First-principles data

SiPN3 (Cc) by AFQMC on cohesion (against r2SCAN) -> AFQMC correction to the cohesive energy 0.05 eV atom⁻¹
wolframite-type NbO4Sc (P2/c, monoclinic) by AFQMC on cohesion (against r2SCAN) -> AFQMC correction to the cohesive energy 0.03 eV atom⁻¹